Computed values

r²SCAN run on SrCo2Ga2 (Fddd) finished: worst-axis resistivity scaling figure of merit ρ0 × λ = 165 ×10⁻¹⁶ Ω m²
r²SCAN run on Ca2Ni3RuSi4 (P-4m2) finished: worst-axis resistivity scaling figure of merit ρ0 × λ = 24.1 ×10⁻¹⁶ Ω m²
r²SCAN run on Ta3CAs (Cmcm) finished: worst-axis resistivity scaling figure of merit ρ0 × λ = 21.1 ×10⁻¹⁶ Ω m²
r²SCAN run on Y5CuGa4 (P4/mmm) finished: worst-axis resistivity scaling figure of merit ρ0 × λ = 40.3 ×10⁻¹⁶ Ω m²
r2SCAN+rVV10 run on Nb2TeSe3 (P3m1) finished: worst-axis resistivity scaling figure of merit ρ0 × λ = 116 ×10⁻¹⁶ Ω m², current spin polarisation P = 17 %
r²SCAN run on AuGeSiP3 (Cm) finished: worst-axis resistivity scaling figure of merit ρ0 × λ = 448 ×10⁻¹⁶ Ω m²
r²SCAN run on LaCu4GeP2 (P4/nmm) finished: worst-axis resistivity scaling figure of merit ρ0 × λ = 18.6 ×10⁻¹⁶ Ω m²
r²SCAN run on LaIn (P4/mmm) finished: worst-axis resistivity scaling figure of merit ρ0 × λ = 37.4 ×10⁻¹⁶ Ω m²
r²SCAN run on EuAg5 (P6/mmm) finished: worst-axis resistivity scaling figure of merit ρ0 × λ = 16.5 ×10⁻¹⁶ Ω m², current spin polarisation P = -14 %
r2SCAN+U run on Eu3MnO6 (R-3) finished: worst-axis resistivity scaling figure of merit ρ0 × λ = 166 ×10⁻¹⁶ Ω m², current spin polarisation P = 100 %
r²SCAN run on Ti5Ta2Nb (Fmm2) finished: worst-axis resistivity scaling figure of merit ρ0 × λ = 10.0 ×10⁻¹⁶ Ω m²
r²SCAN run on La5Cu2Al (I4/mcm) finished: worst-axis resistivity scaling figure of merit ρ0 × λ = 25.0 ×10⁻¹⁶ Ω m², current spin polarisation P = 1 %
r²SCAN run on La2MgSnC (P4/mmm) finished: worst-axis resistivity scaling figure of merit ρ0 × λ = 83.3 ×10⁻¹⁶ Ω m²
r²SCAN run on Ni7GeSb2P2 (I4/mmm) finished: worst-axis resistivity scaling figure of merit ρ0 × λ = 118 ×10⁻¹⁶ Ω m²
r²SCAN run on Rh7Pt2 (P-31m) finished: worst-axis resistivity scaling figure of merit ρ0 × λ = 4.43 ×10⁻¹⁶ Ω m²
r²SCAN run on La2ScCo9 (R-3m) finished: worst-axis resistivity scaling figure of merit ρ0 × λ = 20.8 ×10⁻¹⁶ Ω m², current spin polarisation P = 51 %
r²SCAN run on SrRu2Ge3 (Cmcm) finished: worst-axis resistivity scaling figure of merit ρ0 × λ = 20.0 ×10⁻¹⁶ Ω m²
r²SCAN run on Hf5Fe4Pt (P4/mmm) finished: worst-axis resistivity scaling figure of merit ρ0 × λ = 24.2 ×10⁻¹⁶ Ω m²
r²SCAN run on YHfPd2 (R-3m) finished: worst-axis resistivity scaling figure of merit ρ0 × λ = 19.1 ×10⁻¹⁶ Ω m²
r²SCAN run on LaRhZn (Pnma) finished: worst-axis resistivity scaling figure of merit ρ0 × λ = 27.4 ×10⁻¹⁶ Ω m²
r²SCAN run on Sc4GePTe2 (P2/m) finished: worst-axis resistivity scaling figure of merit ρ0 × λ = 38.4 ×10⁻¹⁶ Ω m²
r²SCAN run on TiNi15Zn4 (P4/mmm) finished: worst-axis resistivity scaling figure of merit ρ0 × λ = 32.1 ×10⁻¹⁶ Ω m², current spin polarisation P = 19 %
r²SCAN run on La3Ni4Ga2 (C2/m) finished: worst-axis resistivity scaling figure of merit ρ0 × λ = 26.0 ×10⁻¹⁶ Ω m²
r²SCAN run on Ti2PdC (R-3m) finished: worst-axis resistivity scaling figure of merit ρ0 × λ = 19.5 ×10⁻¹⁶ Ω m²